With HSE06, we obtain for GeP₂ in Pa3̄ a volume of the conventional unit cell of 208.1 Å³ and a number of atoms in the cell of 12.